formula & symmetry & system & theory & remark & result \\
\hline
Cu$_{2}$CdSiTe$_{2}$S$_{2}$ & Fmm2 & mobile electrons & HSE06 + SOC & - & Seebeck coefficient at 300 K (doping 1e+18 per cm³) -317 μV/K; Seebeck coefficient at 300 K (doping 1e+19 per cm³) -157 μV/K; Seebeck coefficient at 300 K (doping 1e+20 per cm³) -60 μV/K \\
Sr$_{4}$Al$_{6}$MoO$_{16}$ (strontium aluminum molybdenum oxide) & I-4m2 & hole-type charge carriers & r2SCAN + SOC & - & Seebeck coefficient at 300 K (doping 1e+18 per cm³) 573 μV/K; Seebeck coefficient at 300 K (doping 1e+19 per cm³) 376 μV/K; Seebeck coefficient at 300 K (doping 1e+20 per cm³) 189 μV/K; Seebeck coefficient at 300 K (doping 1e+21 per cm³) 58 μV/K \\
SnGe$_{4}$O$_{9}$ & C2 & hole-type charge carriers & HSE06 + SOC & - & Seebeck coefficient at 300 K (doping 1e+18 per cm³) 728 μV/K; Seebeck coefficient at 300 K (doping 1e+19 per cm³) 530 μV/K; Seebeck coefficient at 300 K (doping 1e+20 per cm³) 334 μV/K; Seebeck coefficient at 300 K (doping 1e+21 per cm³) 148 μV/K \\
BaAu$_{2}$SiS$_{4}$ & I222 & hole-type charge carriers & HSE06 + SOC & - & Seebeck coefficient at 300 K (doping 1e+18 per cm³) 410 μV/K; Seebeck coefficient at 300 K (doping 1e+19 per cm³) 217 μV/K; Seebeck coefficient at 300 K (doping 1e+20 per cm³) 70 μV/K \\
β1-Cu3Al & Fm-3m & holes & r2SCAN + SOC & The undoped crystal's own electrons and holes change the coefficient by 10 μV/K or more up to 10²¹ per cm³ at 300 K, up to 10²¹ at 600 K and up to 10²¹ at 900 K, and the second set's often at heavier doping and lower temperature too. Those values hang on the overlap, and on giving electrons and holes the same relaxation time. r2SCAN can close a real gap & Seebeck coefficient at 300 K (doping 1e+18 per cm³) 0 μV/K; Seebeck coefficient at 300 K (doping 1e+19 per cm³) 0 μV/K; Seebeck coefficient at 300 K (doping 1e+20 per cm³) 0 μV/K; Seebeck coefficient at 300 K (doping 1e+21 per cm³) 0 μV/K \\
AuTe2Cl & Cmcm & holes & r2SCAN + SOC & The undoped crystal's own electrons and holes change the coefficient by 10 μV/K or more up to 10²⁰ per cm³ at 300 K, up to 10²⁰ at 600 K and up to 10²⁰ at 900 K, and the second set's often at heavier doping and lower temperature too. Those values, of which some even have their sign reversed, hang on the overlap, and on giving electrons and holes the same relaxation time. r2SCAN can close a real gap. HSE06 gives these bands no gap & Seebeck coefficient at 300 K (doping 1e+18 per cm³) -3 μV/K; Seebeck coefficient at 300 K (doping 1e+19 per cm³) -2 μV/K; Seebeck coefficient at 300 K (doping 1e+21 per cm³) 16 μV/K \\